* SbS2 (C2/m): HSE06 + spin-orbit coupling Seebeck coefficient at zero doping and T = 900 K 61 uV/K